First-principles data

Calculations on Mg2Ni3Cu in R-3m with r2SCAN yield an EFG tensor eigenvalue V_zz for Mg of -0.21 ×10²¹ V/m², a quadrupole asymmetry parameter for magnesium of 0.00, a Mg NQCC (absolute value) of 0.994 MHz, a frequency of the uppermost Mg NQR line of 0.298 MHz, an EFG tensor eigenvalue V_zz for Ni of -3.65 ×10²¹ V/m² and a quadrupole asymmetry parameter for nickel of 0.80. With r2SCAN+rVV10, we obtain for AuTeSe in P2/c an EFG tensor eigenvalue V_zz for Te of 57.0 ×10²¹ V/m², a quadrupole asymmetry parameter for tellurium of 0.91, an EFG tensor eigenvalue V_zz for Se of -15.7 ×10²¹ V/m² and a quadrupole asymmetry parameter for selenium of 0.32. With r2SCAN, we obtain for La3Pd2CuIn3 in P-62m an EFG tensor eigenvalue V_zz for In of 4.64 ×10²¹ V/m², a quadrupole asymmetry parameter for indium of 0.76, an In NQCC (absolute value) of 86.7 MHz and a frequency of the uppermost In NQR line of 13.8 MHz. Calculations on ZrCuAs2 in I4/mmm with r2SCAN yield an EFG tensor eigenvalue V_zz for Zr of 2.14 ×10²¹ V/m², a quadrupole asymmetry parameter for zirconium of 0.00, a Zr NQCC (absolute value) of 9.12 MHz, a frequency of the uppermost Zr NQR line of 2.73 MHz, an EFG tensor eigenvalue V_zz for Cu of 0.42 ×10²¹ V/m² and a quadrupole asymmetry parameter for copper of 0.00. With r2SCAN+rVV10, we obtain for CaIn5Bi2 in Pbam an EFG tensor eigenvalue V_zz for Ca of -0.43 ×10²¹ V/m², a quadrupole asymmetry parameter for calcium of 0.51, a Ca NQCC (absolute value) of 0.428 MHz, a frequency of the uppermost Ca NQR line of 0.089 MHz, an EFG tensor eigenvalue V_zz for Bi of 28.8 ×10²¹ V/m² and a quadrupole asymmetry parameter for bismuth of 0.17. With r2SCAN, we obtain for HfMnIr2 in Pmmm an EFG tensor eigenvalue V_zz for Mn of -0.72 ×10²¹ V/m². Calculations on B11 TiAu in P4/nmm with r2SCAN yield an EFG tensor eigenvalue V_zz for Ti of 2.05 ×10²¹ V/m², a quadrupole asymmetry parameter for titanium of 0.00, a Ti NQCC (absolute value) of 12.3 MHz and a frequency of the uppermost Ti NQR line of 2.63 MHz. Calculations on TiTa2Se4S2 in P3m1 with r2SCAN+rVV10 yield an EFG tensor eigenvalue V_zz for Ti of -4.91 ×10²¹ V/m², a quadrupole asymmetry parameter for titanium of 0.00, a Ti NQCC (absolute value) of 29.3 MHz and a frequency of the uppermost Ti NQR line of 6.28 MHz. Calculations on HgGaCl4 in P-1 with r2SCAN+rVV10 yield an EFG tensor eigenvalue V_zz for Ga of 4.85 ×10²¹ V/m², a quadrupole asymmetry parameter for gallium of 0.35, a Ga NQCC (absolute value) of 20.1 MHz and a frequency of the uppermost Ga NQR line of 10.2 MHz. With r2SCAN, we obtain for RbCdF3 in R-3c an EFG tensor eigenvalue V_zz for Rb of 0.75 ×10²¹ V/m², a quadrupole asymmetry parameter for rubidium of 0.00, a Rb NQCC (absolute value) of 2.41 MHz, a frequency of the uppermost Rb NQR line of 1.20 MHz, an EFG tensor eigenvalue V_zz for Cd of 0.54 ×10²¹ V/m² and a quadrupole asymmetry parameter for cadmium of 0.00. Calculations on La2TaS6 in P21/c with r2SCAN yield an EFG tensor eigenvalue V_zz for La of 6.16 ×10²¹ V/m², a quadrupole asymmetry parameter for lanthanum of 0.69, a La NQCC (absolute value) of 30.7 MHz, a frequency of the uppermost La NQR line of 6.24 MHz, an EFG tensor eigenvalue V_zz for Ta of 13.9 ×10²¹ V/m² and a quadrupole asymmetry parameter for tantalum of 0.43. With r2SCAN, we obtain for HfNiZn11 in C2/m an EFG tensor eigenvalue V_zz for Hf of -6.37 ×10²¹ V/m², a quadrupole asymmetry parameter for hafnium of 0.25, a Hf NQCC (absolute value) of 519 MHz, a frequency of the uppermost Hf NQR line of 111 MHz, an EFG tensor eigenvalue V_zz for Ni of 1.33 ×10²¹ V/m² and a quadrupole asymmetry parameter for nickel of 0.33.